DFT results

P21/m ZrTe3(10-1) on P63/mmc MoTe2(0001) | r²SCAN+rVV10 | shortest nearest-neighbour distance across the interface 3.62 Å | interfacial dipole shift 0.160 eV
Sc2PtGe (P21/m, #11) | r²SCAN, harmonic | highest phonon frequency calculated with r2SCAN 279 1/cm | lowest cell-doubling phonon frequency (r2SCAN, negative if imaginary) 17 1/cm | upper bound over lower bound of the lowest forbidden phonon frequency range (DFT-r2SCAN, 1 if there is none) 1 | RMS displacement of Ge along one axis at 0 K (r2SCAN) 0.0427 Å | average vibrational frequency of Ge (r2SCAN) 154 1/cm | r²SCAN average force constant of germanium 113 N/m
HfZrMoRh (P4mm) | r²SCAN (remark: metallic, and in good metals electrons carry most of the heat) | electron thermal conductivity ke at 300 K (WF law) 28 W/(m·K) | B/G 3.25 | compressional wave velocity 4.75 km/s | transverse speed of sound 2.22 km/s | average speed of sound 2.50 km/s | characteristic Debye temperature Θ 285 K | κ_min 0.75 W/(m·K)
La3Cr2AmV2O12 (P2, #3) | r²SCAN+U | dNN(V–O) 1.95 Å | dNN(Cr–O) 1.96 Å | dNN(Am–O) 2.44 Å | dNN(La–O) 2.49 Å
Co3NiSn2 (P3) | r²SCAN | ΔHf 0.01 eV per atom
Sn2Pb2S3Se (Cm, #8) | r²SCAN (remark: doubtful: the cell and its end members may not have kept one structure) | ΔH_mix relative to Pb4S3Se (C2/m) and Sn4S3Se (C2/m) 1.443 meV atom⁻¹
YZn3Ga (I4mm, #107) | r²SCAN | magnetic moment 0.00 μ_B/atom
Zn2GeSi2O8 (C2/m) | rigid-ion Morse (force field) (remark: doubtful: it relaxed to a cell whose proportions differ from the given one's by over 8%) | GH 86.21 GPa | polycrystalline Young's modulus (Hill) 215.5 GPa | VRH Poisson's ratio 0.250 | vL (polycrystal) 7.314 km/s | polycrystalline transverse sound velocity 4.225 km/s | Debye characteristic temperature from elastic data 642.8 K
α-Ta2C (P-3m1) | r²SCAN (remark: metallic, and in good metals electrons carry most of the heat) | electron thermal conductivity ke at 300 K (WF law) 52 W/(m·K) | B/G 1.84 | compressional wave velocity 5.61 km/s | transverse speed of sound 3.15 km/s | average speed of sound 3.50 km/s | characteristic Debye temperature Θ 435 K | κ_min 1.2 W/(m·K)
YFeC (P42/mmc) | r²SCAN | dNN(Fe–C) 1.86 Å | dNN(Y–C) 2.54 Å
Ca8CuIn2 (C2/m, #12) | r²SCAN | Fermi-level density of states 0.70 per eV per atom
La5InSe8 (I-4, #82) | r²SCAN + SOC | VB spin splitting 0.00 meV | spin-splitting coefficient αVB 0.09 eV Å | spin splitting ΔCB 0.00 meV
Ba2LiAuAs2 (P-6m2, #187), (10-10) plane strained biaxially by +2% | r²SCAN | DOS within ~0.2 eV of EF 0.021 states/eV per atom | strain-induced change in total energy 6.237 meV atom⁻¹ | avg. in-plane stress (+ = tension) 1.780 GPa
orthorhombic PtGe2 (010) contact to monoclinic ZrO2 (11-1) | r²SCAN+rVV10 with HSE06 band edges (remark: this method failed a lab check: a barrier's change between two metals on one substrate) | barrier height ΦBn 1.34 eV | barrier height ΦBp 3.86 eV
RbSrPO4 (P21/m) | HSE06 | computed bandgap 6.54 eV
Bi2GeO5 (Cmc21) | r²SCAN | C44 41.6 GPa | C55 42.1 GPa | C66 56.8 GPa